Simulation summary

Calculations on Pd4Cu3In2 [C2/m] with DFT (r2SCAN) yield a field gradient Vzz (In) of 4.01 ×10²¹ V/m², a field gradient's asymmetry (In) of 0.96, a quadrupole coupling size (In) of 74.9 MHz and a highest NQR line (In) of 11.5 MHz. With DFT (r2SCAN), we obtain for tetragonal Ta$_6$NbRu [I4/mmm] a mean Bader charge (Ta) of 0.22 e, a mean Bader charge (Nb) of 0.18 e and a mean Bader charge (Ru) of -1.47 e. Calculations on the (01-12) facet of rhombohedral Zr$_3$Pd$_4$ [R-3] with r²SCAN+rVV10 yield a surface energy of 2.0 J/m². With r²SCAN+rVV10 shifted to the HSE06 gap, we obtain for K4AuHCl2 [P2/m] a refractive index at long wavelengths of 1.73, an electronic permittivity of 3.00, a refractive index at 589 nm of 1.79, a birefringence at long wavelengths of 0.038, a birefringence at 589 nm of 0.060 and a Abbe number of 15. Calculations on the (100) facet of monoclinic ordered Ta$_{0.5}$Nb$_{0.5}$Ge$_2$ [C2/m] (slab thickness = 8.5 Å) with hybrid DFT (HSE06) yield a work function of 4.2 eV. With r²SCAN+U, we obtain for low-temperature V$_3$O$_5$ a rms displacement along one axis at 0 K (V) of 0.037 Å and a rms displacement along one axis at 0 K (O) of 0.053 Å. Calculations on orthorhombic ScZrGa$_4$ [Imm2] with DFT (r2SCAN) yield a calculated band gap of 0.0 eV. Calculations on SiAsSe3 [R-3] with r²SCAN+rVV10 yield a gap slope with pressure of -356 meV/GPa, a calculated gap slope with log volume of 4.26 eV, a calculated least direct gap slope with log volume of 5.49 eV and a hydrostatic bulk modulus of 11.9 GPa. With r²SCAN with HSE06 band edges, we obtain for an AgSr gate electrode on a-Al$_2$O$_3$ (remark: a learned potential made the glass; doubtful) a hole barrier of 5.052 eV. Calculations on monoclinic Bi$_3$SbS$_6$ [P2$_1$/m] with HSE06 with spin–orbit coupling yield a undoped conductivity over relaxation time (600 K) of 9.1e-05 ×10¹⁸ per Ω m s and a undoped conductivity over relaxation time (900 K) of 0.0067 ×10¹⁸ per Ω m s. With DFT-PBEsol, we obtain for LuMoFe [Imma] a density of states within about 0.2 eV of the Fermi level of 0.833 states/eV per atom, a spin polarisation near the Fermi level of -15.06 % and a largest spin moment on one atom of 1.117 μB. Calculations on cubic La$_3$Ge [Pm-3m] with AM05 yield a volume of 28 Å³ per atom. With hybrid DFT (HSE06), we obtain for RbZnVF6 [Imma] a sizes of the largest moments within atomic spheres (V) of 1.53 μB. With DFT (r2SCAN), we obtain for AuCr4Se8 [F-43m] a field gradient Vzz (Au) of 0.00 ×10²¹ V/m², a field gradient Vzz (Cr) of 0.12 ×10²¹ V/m², a field gradient's asymmetry (Cr) of 0.00, a quadrupole coupling size (Cr) of 0.442 MHz and a highest NQR line (Cr) of 0.221 MHz. Calculations on monoclinic Zr$_2$Nb$_4$Ga$_3$C$_3$ [C2/c] with DFT (r2SCAN) yield a mean Bader basin volume (Zr) of 14.0 Å³, a mean Bader basin volume (Nb) of 13.9 Å³, a mean Bader basin volume (Ga) of 20.6 Å³ and a mean Bader basin volume (C) of 12.0 Å³. Calculations on Ir replacing Co in tetragonal MnCoGa$_2$ [P4/mmm] (1 of 8 replaced) with MACE-MPA-0 (machine-learned potential) yield a substitution energy of -0.1 eV. Calculations on orthorhombic Sc$_2$MnNi$_3$ [Cmmm] (uniaxial strain ∥ [001]: +1.6%) with MACE-MPA-0 (machine-learned potential) yield a volume of 14 Å³ per atom. With DFT (r2SCAN), we obtain for monoclinic Sr$_2$Cu(PO$_4$)$_2$ [C2/m] a field gradient Vzz (Sr) of -5.05 ×10²¹ V/m², a field gradient's asymmetry (Sr) of 0.39, a quadrupole coupling size (Sr) of 37.3 MHz, a highest NQR line (Sr) of 6.13 MHz, a field gradient Vzz (Cu) of -6.61 ×10²¹ V/m² and a field gradient's asymmetry (Cu) of 0.11. Calculations on orthorhombic Pd$_5$Pt$_6$Cu [Immm] with DFT (r2SCAN) yield a plasma frequency of 4.89 eV, a rms Fermi velocity of 3.04 ×10⁵ m/s, a resistivity times mean free path of 7.35 ×10⁻¹⁶ Ω m², a lowest plasma frequency of 4.56 eV, a highest plasma frequency of 5.27 eV and a resistivity times mean free path along best axis of 6.40 ×10⁻¹⁶ Ω m². Calculations on rhombohedral Mg$_3$Rh$_4$Ga [R-3m] with DFT (r2SCAN) yield a resistivity times mean free path along worst axis of 9.99 ×10⁻¹⁶ Ω m². Calculations on tetragonal LaMg$_4$Pd$_2$ [P4$_2$/mnm] with DFT (r2SCAN) yield a mean Bader charge (La) of 1.43 e, a mean Bader charge (Mg) of 1.35 e and a mean Bader charge (Pd) of -3.41 e. Calculations on Na3AlF6 [P21/c] with DFT (r2SCAN) yield a rms displacement at 298 K (Na, a) of 0.119 Å, a rms displacement at 298 K (Na, b) of 0.111 Å, a rms displacement at 298 K (Na, c) of 0.130 Å, a rms displacement at 298 K (Al, a) of 0.084 Å, a rms displacement at 298 K (Al, b) of 0.080 Å and a rms displacement at 298 K (Al, c) of 0.085 Å. With DFT (r2SCAN), we obtain for B replacing C (site 2 of 2) in trigonal TaMoCN [P3m1] (25% B-doped) a lattice constant a of 2.944 Å, a lattice constant c of 11.55 Å, a mean distance from the doped site to its 6 nearest neighbours of 2.279 Å and a change in volume per atom of 1.282 %. With DFT (r2SCAN), we obtain for cubic YNi$_4$Pt [F-43m] an interband ε2 (0.5 eV) of 69, an interband ε2 (0.75 eV) of 59, an interband ε2 (1 eV) of 58, an interband ε2 (1.25 eV) of 47, an interband ε2 (1.5 eV) of 36 and an interband ε2 (2 eV) of 21.